Simulation summary

We ran DFT (r2SCAN) on La3Pt4Si4 in Immm, #71 and found that its density is 9.68 g/cm³, its energy above competing phases is 21 meV/atom, its cohesive energy is 6.04 eV/atom and its states at Fermi level is 0.59 per eV per atom.